DFT results

compound  space group  case  theory  remark  result
grossular (Ca3Al2Si3O12)  -  point defect V_Ca  r2SCAN with HSE06 band edges  further charges may be stable  zero phonon line (electron capture at charge -1) 4.59 eV; relaxation energy (electron capture at charge -1) 1.33 eV; mean phonon energy (electron capture at charge -1) 77 meV; lower bound on the Huang Rhys factor (electron capture at charge -1) 17.2; classical barrier to nonradiative capture (electron capture at charge -1) 2.02 eV; emission peak if radiative (electron capture at charge -1) 3.27 eV
Y2Zn12Al5  R-3m  -  r2SCAN  -  colour CIELAB (L*) 87; colour CIELAB (a*) -1; colour CIELAB (b*) -1; colour CIELAB (C*) 1